Calculated properties

* Ca2Cu15Al2 (R-3m): r2SCAN average partial charge on calcium by Bader partitioning 1.40 e, average partial charge on copper by Bader partitioning -0.32 e, average partial charge on aluminum by Bader partitioning 1.04 e
* Os(0001) deposited on TiO2(101) (anatase type): r²SCAN+rVV10 (remark: this method failed a lab check: a work of adhesion's change between two substrates) ideal work of separation (W_sep) 1.20 J/m2, adhesion work (no more than twice the surface energy of the metal) 1.20 J/m2, contact angle (CA) 132 °
* RbAuS2O8 (P-1): r2SCAN E_f -1.34 eV/atom
* BiNiTeO6 (P-31c), (0001) surface, ending in half a plane of Bi over 3 O: r2SCAN m_loc of the uppermost Ni sites 0.88 Bohr magnetons
* F-43m BAs(110) on Pm-3m BaSnO3(110): r²SCAN+rVV10 separation work 2.22 J/m2, minimum distance across the interface d_min 1.40 Å, dipole-induced potential shift at the interface 0.400 eV
* Mg6Pd2Ga (Immm): r2SCAN unscreened Drude plasma frequency ħω_p 4.56 eV, minimum Drude plasma frequency over polarization directions 4.25 eV, lowest plasmon energy ħω_pl 10.60 eV, −ε1/ε2 at 633 nm 1.4, absorptance averaged over the solar spectrum in the opaque limit 21 %, fraction of daylight transmitted by a 10-nm-thick film 27 %
* CaAuGa2Al (Imm2): r2SCAN modulus of the aluminum nuclear quadrupole coupling e²Qq/h 5.71 MHz, highest-frequency Al NQR line 1.70 MHz
* NiTiMoO6 (Pbcn): r²SCAN+U computed energy band gap 2.69 eV
* Ag2FeScO4 (P-3m1): r²SCAN+U mean Ag on-site force constant 130 N/m, mean Fe on-site force constant 193 N/m, mean Sc on-site force constant 270 N/m, mean O on-site force constant 189 N/m
* SrGeOSe2 (P212121): PBEsol with ACBN0's U's mean Hubbard parameter U for the p states of the most electronegative anion (ACBN0) 2.6 eV
* BaPt5 (P6/mmm): r2SCAN volume per atom 19.4 Å³/atom
* SrCaIrSi (R3m): r²SCAN+rVV10 absorptive part of the interband relative permittivity at 0.5 eV 49, absorptive part of the interband relative permittivity at 0.75 eV 22, absorptive part of the interband relative permittivity at 1 eV 9.9, absorptive part of the interband relative permittivity at 1.25 eV 7.0, absorptive part of the interband relative permittivity at 1.5 eV 6.8, absorptive part of the interband relative permittivity at 2 eV 8.6
* SrMg5P4 (P-3m1): r2SCAN mean polar LO phonon energy 37 meV
* carbon diselenide (P42/mnm), at 2 gigapascals: r²SCAN+rVV10 conduction-band effective mass 0.69 mₑ
* Al19CrO30 (P1): r²SCAN+U ΔE_hull 5 meV per atom, crystallographic density Dx 4.05 g/cm^3
* LaZnIn5 (P4/mmm): r2SCAN average partial charge on lanthanum by Bader partitioning 1.27 e, average partial charge on zinc by Bader partitioning -0.16 e, average partial charge on indium by Bader partitioning -0.22 e